DFT results

Ge2V2O7 (C2/c); r²SCAN+U; rms displacement at 298 K (Ge, a) 0.079 Å; rms displacement at 298 K (Ge, b) 0.079 Å; rms displacement at 298 K (Ge, c) 0.078 Å; rms displacement at 298 K (V, a) 0.081 Å; rms displacement at 298 K (V, b) 0.067 Å; rms displacement at 298 K (V, c) 0.076 Å
orthorhombic LaTeI (#59); r²SCAN; volume 45.5 Å³/atom
triclinic C₆H₅FN₂ (#2), pressurized to 4 GPa; GLLB-SC (remark: doubtful); electron effective mass 4.74 m_e
rhombohedral Ba₄CdRe₂O₁₂ (#160); r²SCAN; energy above hull 0.0 meV/atom; cohesive energy 5.50 eV/atom; density 7.08 g/cm³; formation energy with spin-orbit coupling -2.420 eV/atom
monoclinic RbAu(SeO₄)₂ (#12); r²SCAN; electron Frohlich coupling 6.06; hole Frohlich coupling 10.2; mean longitudinal polar phonon 36 meV
monoclinic Ag₂CdSiTe₂Se₂ (#5), (310) surface plane; r²SCAN+rVV10; surface energy 0.41 J/m2
tetragonal CrTiWO₆ (#102); r²SCAN+U; bulk over shear modulus 2.05; longitudinal sound speed 7.77 km/s; transverse sound speed 4.23 km/s; mean sound speed 4.71 km/s; Debye temperature 639 K; minimum lattice thermal conductivity 1.9 W/(m K)
monoclinic InTa(PO₄)₂(SO₄) (#9), O vacancy (V(O)), Wyck. 4a, frac. coords. 0.44 0.45 0.36; HSE06 (remark: further charges may be stable); transition level above valence band (+2/0) 3.11 eV; transition level below conduction band (+2/0) 1.93 eV